First-principles data

Sr4Ga8Ge15 [R3] / r2SCAN+rVV10 / net moment: 0.00 μB/formula unit
Na3LiMn2Br4Cl4 [Pm] / HLE16 (remark: another spin order may be lower) / net moment: 10.00 μB/formula unit
HfTa3C3Bi2 [P3m1] / r2SCAN+rVV10 / net moment per formula unit: 0.00 μB
LiBaPdSi [P4/nmm] / r2SCAN / net magnetic moment per f.u.: 0.00 μB
Pd2Ni [P-1] / PBEsol (remark: another spin order may be lower) / net moment per formula unit: 1.43 μB
FeB-type thorium monosilicide / r2SCAN / magnetic moment: 0.00 μB/formula unit
Nd2ThPt2 [Pnnm] / r2SCAN (remark: 4f moments left out) / net magnetic moment: 0.5 μB per formula unit
CrGeTe2 [Pnnm] / BLYP (remark: another spin order may be lower) / net moment: 4.0 μB/formula unit